Computed values

compound	symmetry	theory	result
Zr₂Ni₂Ga	Immm	r2SCAN	unscreened Drude plasma energy 3.87 eV; lowest of the three principal unscreened plasma energies 3.18 eV; energy of the lowest-lying plasmon 15.84 eV; −Re(ε)/Im(ε) at a wavelength of 633 nm 0.22; αs (opaque sample) 39 %; luminous transmittance T_lum for a 10 nm thin film 27 %
Ca₃Zn₉In₂	Immm	r2SCAN	unscreened Drude plasma energy 4.94 eV; lowest of the three principal unscreened plasma energies 4.47 eV; energy of the lowest-lying plasmon 11.46 eV; −Re(ε)/Im(ε) at a wavelength of 633 nm 0.67; αs (opaque sample) 29 %; luminous transmittance T_lum for a 10 nm thin film 20 %
Sr₂Au₃InGe₄	P4̄m2	r2SCAN	unscreened Drude plasma energy 4.34 eV; lowest of the three principal unscreened plasma energies 2.94 eV; energy of the lowest-lying plasmon 12.89 eV; αs (opaque sample) 42 %; luminous transmittance T_lum for a 10 nm thin film 25 %; spectral width of the hyperbolic regime 0.00 eV
Ra₂BiIrO₆	Fm3̄m	r2SCAN	unscreened Drude plasma energy 0.94 eV; energy of the lowest-lying plasmon 0.72 eV; above-plasmon transparency window width 1.42 eV; αs (opaque sample) 76 %; luminous transmittance T_lum for a 10 nm thin film 71 %; mean imaginary dielectric constant ε₂ due to interband transitions at wavelengths of 800 to 2500 nm 0.57
3R-Nb₂CS₂	-	r²SCAN+rVV10	unscreened Drude plasma energy 3.97 eV; lowest of the three principal unscreened plasma energies 1.76 eV; energy of the lowest-lying plasmon 21.94 eV; αs (opaque sample) 54 %; luminous transmittance T_lum for a 10 nm thin film 42 %; spectral width of the hyperbolic regime 0.83 eV
YPd₂Sn₂	I4/mmm	r2SCAN	unscreened Drude plasma energy 5.39 eV; lowest of the three principal unscreened plasma energies 4.83 eV; energy of the lowest-lying plasmon 12.60 eV; −Re(ε)/Im(ε) at a wavelength of 633 nm 0.30; αs (opaque sample) 42 %; luminous transmittance T_lum for a 10 nm thin film 44 %
TaGe2	I4/mmm	r2SCAN	unscreened Drude plasma energy 5.83 eV; lowest of the three principal unscreened plasma energies 4.85 eV; energy of the lowest-lying plasmon 19.57 eV; αs (opaque sample) 42 %; luminous transmittance T_lum for a 10 nm thin film 17 %; spectral width of the hyperbolic regime 0.00 eV
TmZn₃	Pnma	r2SCAN	unscreened Drude plasma energy 3.99 eV; lowest of the three principal unscreened plasma energies 3.29 eV; energy of the lowest-lying plasmon 13.76 eV; −Re(ε)/Im(ε) at a wavelength of 633 nm 0.18; αs (opaque sample) 39 %; luminous transmittance T_lum for a 10 nm thin film 22 %
Y₃InO	Ama2	r²SCAN+rVV10	unscreened Drude plasma energy 1.47 eV; lowest of the three principal unscreened plasma energies 0.99 eV; energy of the lowest-lying plasmon 12.54 eV; −Re(ε)/Im(ε) at a wavelength of 633 nm 0.16; αs (opaque sample) 48 %; luminous transmittance T_lum for a 10 nm thin film 36 %
BaSr₂As₆	Cmmm	r²SCAN+rVV10	unscreened Drude plasma energy 4.14 eV; lowest of the three principal unscreened plasma energies 2.92 eV; energy of the lowest-lying plasmon 12.58 eV; −Re(ε)/Im(ε) at a wavelength of 633 nm 0.15; αs (opaque sample) 52 %; luminous transmittance T_lum for a 10 nm thin film 50 %
AgAu₂Bi₂	P4/mbm	r2SCAN	unscreened Drude plasma energy 5.84 eV; lowest of the three principal unscreened plasma energies 5.48 eV; energy of the lowest-lying plasmon 11.01 eV; −Re(ε)/Im(ε) at a wavelength of 633 nm 0.45; αs (opaque sample) 30 %; luminous transmittance T_lum for a 10 nm thin film 18 %
HfPd₅As	P4/mmm	r2SCAN	unscreened Drude plasma energy 2.98 eV; αs (opaque sample) 45 %; luminous transmittance T_lum for a 10 nm thin film 16 %; spectral width of the hyperbolic regime 0.00 eV; mean imaginary dielectric constant ε₂ due to interband transitions at wavelengths of 800 to 2500 nm 25
Ag₅Au₂Zn₄	C2/m	r2SCAN	unscreened Drude plasma energy 7.71 eV; lowest of the three principal unscreened plasma energies 7.03 eV; −Re(ε)/Im(ε) at a wavelength of 633 nm 2.8; αs (opaque sample) 17 %; luminous transmittance T_lum for a 10 nm thin film 38 %; spectral width of the hyperbolic regime 0.00 eV
Y2Ir4ZnGa3	P-4m2	r2SCAN	unscreened Drude plasma energy 3.77 eV; lowest of the three principal unscreened plasma energies 3.03 eV; energy of the lowest-lying plasmon 14.39 eV; αs (opaque sample) 42 %; luminous transmittance T_lum for a 10 nm thin film 21 %; spectral width of the hyperbolic regime 0.00 eV
NbMnCo₄	F4̄3m	r2SCAN	unscreened Drude plasma energy 3.53 eV; energy of the lowest-lying plasmon 9.58 eV; −Re(ε)/Im(ε) at a wavelength of 633 nm 0.07; αs (opaque sample) 38 %; luminous transmittance T_lum for a 10 nm thin film 19 %; mean imaginary dielectric constant ε₂ due to interband transitions at wavelengths of 800 to 2500 nm 55
BaZn₃F₉	P6/mmm	r2SCAN	unscreened Drude plasma energy 1.86 eV; lowest of the three principal unscreened plasma energies 1.38 eV; energy of the lowest-lying plasmon 1.82 eV; above-plasmon transparency window width 5.71 eV; αs (opaque sample) 73 %; luminous transmittance T_lum for a 10 nm thin film 97 %